{"compound": "quaternary Heusler VCoRuSi", "method": "DFT (r2SCAN)", "relative change in magnetic moment per unit volumetric strain, (dM/M)/(dV/V)": 0.32, "bulk modulus B [GPa]": 247}
{"compound": "PbZrO3", "space_group": "Pbam", "method": "DFT (r2SCAN)", "convex hull distance ΔE_hull [meV per atom]": 34, "cohesive energy of the solid [eV/atom]": 6.12, "ρ [g/cc]": 8.00, "DFT+SOC formation energy [eV/atom]": -2.648, "observed": "density 8.3 g/cm³"}
{"compound": "BaTaP2", "space_group": "R-3m", "method": "DFT (PBEsol)", "cell volume per atom [Å^3/atom]": 21.5}
{"compound": "AuSnSb", "space_group": "F-43m", "method": "LDA (VWN)", "remark": "doubtful", "density of states within about 0.4 eV of the Fermi energy [states/eV per atom]": 0.353}
{"compound": "SrIn2F8", "space_group": "C2/m", "method": "DFT (r2SCAN)", "shear elastic modulus [GPa]": 30.4, "Young's modulus [GPa]": 83.2, "Poisson's coefficient ν": 0.37, "ρ [g/cc]": 5.83, "bulk modulus B [GPa]": 105, "universal anisotropy": 8.4}
{"compound": "Mn2Ge", "space_group": "P4/nmm", "method": "DFT (r2SCAN)", "ρ [g/cc]": 6.86, "formation energy with respect to competing phases [meV per atom]": -4, "cohesive energy of the solid [eV/atom]": 3.63, "DOS at the Fermi level [per eV per atom]": 0.43}
{"compound": "SrYAgTe2Se", "space_group": "Cmcm", "method": "HSE06+SOC", "σ/τ (undoped, 900 K) [×10¹⁸ per Ω m s]": 0.00093}
{"compound": "KDyS2", "space_group": "R-3m", "system": "300 K", "method": "r2SCAN+rVV10", "wavenumber below which vibrational modes carry 50% of the heat current [cm-1]": 64, "wavenumber below which vibrational modes carry 90% of the heat current [cm-1]": 126}
{"compound": "NiPd4Zn", "space_group": "P4/mmm", "method": "r2SCAN+SOC", "orbital magnetic moment of nickel with spins along c [Bohr magnetons]": 0.064, "Ni orbital moment for magnetization along the a axis [Bohr magnetons]": 0.070}
{"compound": "Ca6Sn2O", "space_group": "Fm-3m", "method": "DFT (r2SCAN)", "conduction-band effective mass [m0]": 0.13}
{"compound": "Ge4Si3C", "space_group": "Pm", "system": "(100)-plane biaxial strain: -3.6%, cell clamped out of plane", "method": "DFT (r2SCAN)", "lowest q = 0 optical phonon frequency ν_opt (minus sign if imaginary) [cm-1]": 51.62}
{"compound": "CuTi(PO4)2", "space_group": "P21/m", "method": "DFT (r2SCAN)", "convex hull distance ΔE_hull [meV per atom]": 25, "cohesive energy of the solid [eV/atom]": 5.53, "ρ [g/cc]": 3.55}
{"compound": "KHgCoCl6", "space_group": "C2", "method": "r2SCAN+U+rVV10 shifted to the HSE06 gap", "theoretical onset–gap separation (E_onset − E_gap) [eV]": 0.17, "photon energy at which the direct absorption coefficient reaches 10 μm⁻¹ [eV]": 2.76, "589 nm absorption coefficient due to k-conserving transitions [per μm]": 0.00, "ideal PCE at 0.5 μm absorber thickness (direct transitions only) [%]": 12.5}
{"compound": "Na6Be3(BO3)4", "space_group": "R3c", "method": "a fit to the RPA's screening (on r2SCAN's bands)", "screening wave vector [Å⁻¹]": 1.34}
{"compound": "Sr2AlOsF12", "space_group": "R-3", "method": "the spin-polarised Bethe-Salpeter equation (on G0W0's levels from HSE06)", "lowest d-d exciton energy (BSE) [eV]": 4.44}
{"compound": "B2 MgAu(111) surface", "method": "DFT (r2SCAN)", "work function φ [eV]": 3.94}
{"compound": "La2Pt4ZnGa3", "space_group": "P-4m2", "method": "DFT (r2SCAN)", "density of states at the Fermi level [per eV per atom]": 0.76}
{"compound": "SrCa2Te3", "space_group": "P-3m1", "system": "holes in the valence band", "method": "r2SCAN+SOC", "thermoelectric power at 300 K and a carrier density of 1e+18 cm⁻³ [uV/K]": 449, "thermoelectric power at 300 K and a carrier density of 1e+19 cm⁻³ [uV/K]": 257, "thermoelectric power at 300 K and a carrier density of 1e+20 cm⁻³ [uV/K]": 97}
{"compound": "VSeCl", "space_group": "C2/m", "method": "r2SCAN+rVV10", "average atomic basin volume of vanadium from Bader analysis [Å^3]": 10.1, "average atomic basin volume of selenium from Bader analysis [Å^3]": 29.8, "average atomic basin volume of chlorine from Bader analysis [Å^3]": 24.6}
{"compound": "BaSiF6 (barium fluosilicate)", "space_group": "R-3m", "method": "DFT (r2SCAN)", "band center of the strongest IR absorption [cm-1]": 703, "integrated IR intensity (strongest peak) [km/mol]": 1310, "total infrared absorption intensity [km/mol]": 2616, "highest LO frequency of the IR-active modes [cm-1]": 823}
{"compound": "GdCr2Si2", "space_group": "I4/mmm", "method": "DFT (r2SCAN)", "average atomic basin volume of gadolinium from Bader analysis [Å^3]": 17.3, "average atomic basin volume of chromium from Bader analysis [Å^3]": 13.6, "average atomic basin volume of silicon from Bader analysis [Å^3]": 20.9}
{"compound": "Sc6IrO12(11-20) surface", "space_group": "R-3", "system": "Sc-terminated, with O beneath", "method": "DFT (r2SCAN)", "surface energy γ [J/m2]": 1.40}
{"compound": "BaNbO3", "space_group": "P23", "method": "r2SCAN, for the best-conducting or the mean polarisation", "remark": "above a zero of ε1 at 0.16 eV that is too damped to count", "first plasmon energy Ep (best-conducting or mean polarisation) [eV]": 12.39}
{"compound": "LiIrNiGa", "space_group": "F-43m", "method": "DFT (r2SCAN)", "a [Å]": 5.791, "ρ [g/cc]": 11.20, "nearest-neighbor distance averaged over all atoms [Å]": 2.508, "mean separation ⟨d⟩ between iridium and its 8 closest neighbors [Å]": 2.508}
{"compound": "C2/m SrBi2O4(100) on P63/mmc LiO(11-20)", "method": "r2SCAN+rVV10 with HSE06 band edges", "VBM of the film relative to the substrate [eV]": 0.31, "CBM of the film relative to the substrate [eV]": -0.51}
{"compound": "dolomite CaMg(CO3)2", "space_group": "R-3", "system": "Co on Mg's site", "method": "r2SCAN with HSE06 band edges", "ZPL (h⁺ capture at q = -1) [eV]": 5.34}
{"compound": "AlWO4", "space_group": "C2/m", "system": "hydrogen interstitial defect (H_i)", "method": "r2SCAN with HSE06 band edges", "remark": "further charges may be stable", "donor level (+/0) above Ev [eV]": 1.59, "donor level (+/0) below Ec [eV]": 0.75}
{"compound": "rock salt calcium monosulfide", "system": "Schottky defect pair", "method": "RPA+ on HSE06's orbitals", "remark": "not checked against measurements", "formation energy for well-separated, fully charged defects [eV]": 5.83}
{"compound": "BiCuO2", "space_group": "P21/m", "system": "bismuth vacancy (V_Bi), at the chemical potential limit most favorable to the defect", "method": "r2SCAN+rVV10 with HSE06 band edges", "remark": "further charges may be stable", "formation energy with the Fermi level at midgap [eV]": 3.36}
{"compound": "ZrGa2", "space_group": "Cmmm", "method": "DFT (r2SCAN)", "resistivity ρa at T = 300 K [μΩ·cm]": 17, "resistivity ρb at T = 300 K [μΩ·cm]": 19, "electrical resistivity along the c axis at 300 K [μΩ·cm]": 30}
{"compound": "Sc6Ni2Ga3Sn", "space_group": "I4mm", "method": "hybrid DFT (HSE06)", "cell volume per atom [Å^3/atom]": 18.5}
{"compound": "ordered InAs0.875P0.125", "space_group": "F-43m", "method": "r2SCAN+rVV10", "K0 [GPa]": 61}